hexagonal Al2Zr (space group P6222) by PBEsol (remark: without LO-TO splitting) => highest optical phonon frequency at Γ 287 1/cm
trigonal SnSiC (space group P-3m1) by r²SCAN (remark: without LO-TO splitting) => highest optical phonon frequency at Γ 813 1/cm
MnGeON (space group P4/nmm) by r2SCAN+rVV10 (remark: has imaginary modes; without LO-TO splitting) => highest optical phonon frequency at Γ 626 1/cm
trigonal InCoAgF6 (space group P-31c) by r2SCAN+U (remark: without LO-TO splitting) => highest optical phonon frequency at Γ 474 1/cm
PtS (space group P42/mmc) by r²SCAN (remark: without LO-TO splitting) => highest optical phonon frequency at Γ 474 1/cm
trigonal Mn2SrAs2 (space group P-3m1) by PBEsol (remark: not the ground state; without LO-TO splitting) => highest optical phonon frequency at Γ 287 1/cm
tetragonal CoCr2Ge (space group P4/mmm) by PBEsol (remark: without LO-TO splitting) => highest optical phonon frequency at Γ 305 1/cm
SmCrO4 (space group I4122) by r2SCAN+U (remark: without LO-TO splitting) => highest optical phonon frequency at Γ 888 1/cm
rhombohedral AuNi4 (space group R-3m), at 2 GPa by r²SCAN (remark: without LO-TO splitting) => highest optical phonon frequency at Γ 287 1/cm
Cd2Hg2Se3Te (space group P3m1) by LDA (remark: without LO-TO splitting) => highest optical phonon frequency at Γ 197 1/cm
MgMn4Sn (space group F-43m) by PBEsol (remark: without LO-TO splitting) => highest optical phonon frequency at Γ 334 1/cm
monoclinic GaCaLiN2 (space group P21/c) by r²SCAN (remark: without LO-TO splitting) => highest optical phonon frequency at Γ 629 1/cm
CoCu2In2 (space group P3m1), at 4 GPa by PET-OMat-S (machine-learned potential) (remark: without LO-TO splitting) => highest optical phonon frequency at Γ 227 1/cm
trigonal HgCd2Mg3Te6 (space group P3m1) by PBEsol (remark: without LO-TO splitting) => highest optical phonon frequency at Γ 270 1/cm
vacancy-ordered double perovskite Cs2SnBr6 (space group Fm-3m) by N12 (remark: without LO-TO splitting) => highest optical phonon frequency at Γ 201 1/cm; vs measured: highest zone-centre phonon 222 cm⁻¹ (298 K, nu3 (t1u) mode)
tetragonal AmKSe4 (space group P4/nbm) by r2SCAN+rVV10 (remark: without LO-TO splitting) => highest optical phonon frequency at Γ 264 1/cm
cubic InZn2Sr (space group F-43m) by HISS (remark: without LO-TO splitting) => highest optical phonon frequency at Γ 165 1/cm
cubic perovskite FeBaO3, -1.2% biaxial strain in the (111) plane by PET-OMat-S (machine-learned potential) (remark: without LO-TO splitting) => highest optical phonon frequency at Γ 446 1/cm
cubic BiHf3 (space group Pm-3n) by PET-OMAD-S (machine-learned potential) (remark: without LO-TO splitting) => highest optical phonon frequency at Γ 193 1/cm
monoclinic Tl3BSe3 (space group P21/m) by r2SCAN+rVV10 (remark: without LO-TO splitting) => highest optical phonon frequency at Γ 725 1/cm
rhombohedral SrGa2O7B2 (space group R32) by r²SCAN (remark: has imaginary modes; without LO-TO splitting) => highest optical phonon frequency at Γ 1264 1/cm
cubic AlPt3 (space group Pm-3m), -3.6% biaxial strain in the (001) plane by MEAM (force field) (remark: without LO-TO splitting) => highest optical phonon frequency at Γ 400 1/cm
BaSr3Ni4Si4 (space group I4mm), at 4 GPa by PET-MAD-S 1.6 (machine-learned potential) (remark: without LO-TO splitting) => highest optical phonon frequency at Γ 333 1/cm
orthorhombic LuRbF4 (space group Pnma) by r²SCAN (remark: without LO-TO splitting) => highest optical phonon frequency at Γ 460 1/cm